CuGePS (R3m, #160) by HSE06+SOC -> intrinsic conductivity per unit relaxation time (σ/τ) at T = 300 K 1.5e-05 ×10¹⁸ per Ω m s, intrinsic conductivity per unit relaxation time (σ/τ) at T = 600 K 0.022 ×10¹⁸ per Ω m s, intrinsic conductivity per unit relaxation time (σ/τ) at T = 900 K 0.31 ×10¹⁸ per Ω m s
ordered Hg<sub>0.25</sub>Cd<sub>0.75</sub>Te (P-43m, #215) by HSE06+SOC -> intrinsic conductivity per unit relaxation time (σ/τ) at T = 600 K 0.0011 ×10¹⁸ per Ω m s, intrinsic conductivity per unit relaxation time (σ/τ) at T = 900 K 0.028 ×10¹⁸ per Ω m s
famatinite Cu3SbS4 (I-42m) by HSE06+SOC -> σ<sub>aa</sub>/τ at zero doping and T = 300 K 0.00063 ×10¹⁸ per Ω m s, σ<sub>aa</sub>/τ at zero doping and T = 600 K 0.13 ×10¹⁸ per Ω m s, σ<sub>aa</sub>/τ at zero doping and T = 900 K 1.0 ×10¹⁸ per Ω m s, intrinsic electrical conductivity in the c direction divided by the relaxation time at 300 K 0.00054 ×10¹⁸ per Ω m s, intrinsic electrical conductivity in the c direction divided by the relaxation time at 600 K 0.10 ×10¹⁸ per Ω m s, intrinsic electrical conductivity in the c direction divided by the relaxation time at 900 K 0.73 ×10¹⁸ per Ω m s
potassium gold arsenide (K<sub>5</sub>AuAs<sub>2</sub>) (P6<sub>3</sub>/mmc, #194) by r2SCAN+SOC (remark: The undoped crystal's own electrons and holes change the coefficient by 10 μV/K or more up to 10¹⁸ per cm³ at 600 K and up to 10¹⁹ at 900 K, and the second set's often at heavier doping and lower temperature too. Those values, of which some even have their sign reversed, hang on the gap, and on giving electrons and holes the same relaxation time. r2SCAN usually makes a gap too narrow. HSE06 gives these bands a gap of 1.00 eV) -> intrinsic conductivity per unit relaxation time (σ/τ) at T = 600 K 0.0094 ×10¹⁸ per Ω m s, intrinsic conductivity per unit relaxation time (σ/τ) at T = 900 K 0.17 ×10¹⁸ per Ω m s